Simulation summary

We ran r2SCAN+rVV10 on PaBr₁₁ (P-1) and found that its cell volume is 425.9 Å³, its number of formula units Z is 1 and its volume per atom is 35.49 Å³. When CuCNS (P6₃mc) is calculated with HSE06 hybrid DFT, the volume of the unit cell (Z = 2) is 143.3 Å³. We ran HSE06 hybrid DFT on sodium germanate (Cmc2₁) and found that its volume of the unit cell (24 atoms) is 334.1 Å³ and its volume per atom is 13.92 Å³. We ran rVV10 on KInSe₂ (C2/c) (remark: it relaxed far from the starting structure) and found that its unit cell volume (Z = 16) is 2075 Å³. We ran r2SCAN meta-GGA on Cu₂SnTe₃ (Imm2) and found that its cell volume (12 atoms) is 344.4 Å³. When CrWF₇ (P-1) is calculated with r2SCAN+U+rVV10, the unit cell volume is 928.8 Å³, the number of atoms in the cell is 72 and the volume per atom is 12.90 Å³. We ran DFT (PBE) on Ba6Al4(B6O13)(B6O14)(BO3)2 (P-1) and found that its unit cell volume is 1476 Å³ and its number of atoms in the cell is 114. When LaCoGe (P4/nmm) is calculated with DFT (PBEsol), the cell volume (6 atoms) is 118.9 Å³. We ran DFT (PBEsol) on ordered TaSn₀.₅Si₁.₅C₃ (P1) and found that its cell volume V (12 atoms) is 151.7 Å³. We ran r2SCAN meta-GGA on LiSr₄B₃N₆ (Im-3m) and found that its cell volume V (28 atoms) is 412.7 Å³. When Y₂ZnSi (C2/m) is calculated with DFT (PBEsol), the volume of the conventional unit cell (Z = 2) is 168.7 Å³ and the volume per atom is 21.08 Å³. When Sr2ZrPbO6 (P4/mmm) is calculated with DFT-LDA, the unit cell volume is 143.1 Å³ and the number of atoms in the cell is 10. We ran r2SCAN meta-GGA on LiCa₂IO₆ (R-3) and found that its unit-cell volume (hexagonal axes, Z = 3) is 348.9 Å³. We ran DFT (PBE) on CSi₃ (P3m1) and found that its unit cell volume (Z = 1) is 59.59 Å³ and its volume per atom is 14.90 Å³. When 1T-TaS2 (P-3m1) is calculated with DFT-LDA, the volume of the unit cell is 53.99 Å³, the number of atoms in the cell is 3 and the volume per atom is 18.00 Å³. When IrBe₃ (P6₃/mmc) is calculated with r2SCAN meta-GGA, the cell volume V is 76.00 Å³ and the number of formula units Z is 2. We ran DFT (PBE) on ilmenite-type lithium niobate and found that its conventional cell volume (hexagonal axes, 30 atoms) is 343.2 Å³. We ran PET-OMat-S (machine-learned potential) on ordered In₀.₆Al₀.₄P₀.₈Sb₀.₂ (R3m) and found that its volume of the conventional unit cell (hexagonal axes, 30 atoms) is 770.2 Å³ and its volume per atom is 25.67 Å³. We ran r2SCAN meta-GGA on Na₃Ag₅Cl₈ (R-3m) and found that its volume of the unit cell (hexagonal axes) is 1037 Å³ and its number of formula units Z is 3. When SnSi₂Ge₃ (P3m1) is calculated with DFT (PBE), the conventional cell volume (Z = 1) is 148.3 Å³. When Ca₅VP₄ (P2₁/m) is calculated with r2SCAN meta-GGA, the volume of the unit cell (20 atoms) is 462.6 Å³ and the volume per atom is 23.13 Å³. We ran PBE+D3(BJ) on In2Cu (I4/mmm) and found that its cell volume (6 atoms) is 120.7 Å³. We ran PET-OMat-S (machine-learned potential) on gamma′-Ni3Al (Pm-3m) and found that its unit cell volume (Z = 1) is 44.92 Å³ and its volume per atom is 11.23 Å³. We ran DFT-LDA on CsRb₂K₃TeS₂Se₃ (P1) and found that its unit cell volume (12 atoms) is 407.1 Å³. When InGaP₂ (P3m1) is calculated with PW91, the cell volume is 94.90 Å³ and the number of formula units Z is 1. When (H3O)CdI2Cl (P-3m1) is calculated with r2SCAN+rVV10, the volume of the conventional unit cell is 344.2 Å³ and the number of formula units Z is 2. When Rb₁₃S₂ (R-3) is calculated with r2SCAN meta-GGA, the volume of the unit cell (hexagonal axes) is 3732 Å³, the number of atoms in the cell is 45 and the volume per atom is 82.93 Å³. We ran PET-OMat-S (machine-learned potential) on Ba₃ZrHf₂O₉ (P4/mmm) and found that its unit cell volume is 224.2 Å³ and its number of formula units Z is 1. When ZrMoN₂ (P-6m2) is calculated with r2SCAN meta-GGA, the unit cell volume is 43.80 Å³ and the number of formula units Z is 1. We ran PET-OMat-S (machine-learned potential) on Cr3Si (Pm-3n) and found that its conventional cell volume (Z = 2) is 91.96 Å³. When NiWMo₂ (Cmm2) is calculated with EAM (force field) (remark: doubtful: it relaxed to a cell whose proportions differ from the given one's by over 8%), the unit cell volume (8 atoms) is 119.8 Å³. We ran DFT-LDA on wurtzite AlP (P63mc) and found that its cell volume V is 80.34 Å³ and its number of formula units Z is 2.